Simulation summary

Compound; Space group; Case; Theory; Remark; Result
MgHg3Se4; I-42m; holes; r2SCAN + spin-orbit coupling; The undoped crystal's own electrons and holes change the coefficient by 10 μV/K or more up to 10¹⁹ per cm³ at 600 K and up to 10²⁰ at 900 K, and the second set's often at heavier doping and lower temperature too. Those values, of which some even have their sign reversed, hang on the gap, and on giving electrons and holes the same relaxation time. r2SCAN usually makes a gap too narrow. HSE06 gives these bands a gap of 0.69 eV; highest power factor over relaxation time (with a coefficient of at least 100 microvolt per K, 300 K) 6.9 ×10¹⁰ W/(m K² s)
Zn3SSeTe; Imm2, orthorhombic; uniaxially strained by +1.5% along [010]; r2SCAN; -; "lattice constant a 4.062 Å; lattice constant b 4.123 Å; lattice constant c 16.89 Å; density 5.102 g/cm³; mean distance to the nearest neighbour 2.449 Å; shortest distance from Se to its first shell of neighbours 2.467 Å"
BaMg3C4N8; R-3m, rhombohedral; -; r2SCAN; doubtful: the cell and its end members may not have kept one structure; energy of mixing from MgCN2 and BaCN2 in the R-3m structure 116.6 meV/atom
Na2LaScTe4; P2/m, monoclinic; -; r2SCAN; -; calculated smallest direct gap 1.359 eV
C14H20CuN4O12Zn; P-1, triclinic; -; r2SCAN+rVV10; -; formation energy -0.56 eV per atom
ZrNb3C4; R-3m, rhombohedral; -; r2SCAN; -; "density 7.44 g/cm³; energy above competing phases 9 meV/atom; cohesive energy 7.66 eV/atom; states at Fermi level 0.34 per eV per atom"
Hf2TaGa2; P4/mbm, tetragonal; -; r2SCAN; -; "quadrupole coupling size (Ta) 974 MHz; highest NQR line (Ta) 209 MHz; field gradient Vzz (Ga) -3.51 ×10²¹ V/m²; field gradient's asymmetry (Ga) 0.36; quadrupole coupling size (Ga) 14.5 MHz; highest NQR line (Ga) 7.40 MHz"
Cu2GaAlSe2S2; C2; holes; HSE06 + spin-orbit coupling; -; "Seebeck coefficient at 600 K (doping 1e+18 per cm³) 674 μV/K; Seebeck coefficient at 600 K (doping 1e+19 per cm³) 477 μV/K; Seebeck coefficient at 600 K (doping 1e+20 per cm³) 289 μV/K; Seebeck coefficient at 600 K (doping 1e+21 per cm³) 141 μV/K"